We ran DFT-r2SCAN on In<sub>2</sub>AlNAs<sub>2</sub> [No. 119] (ε<sub>biax</sub> = +0.5% in the (001) plane) and found that its strain perpendicular to the (001) plane is -0.581 %.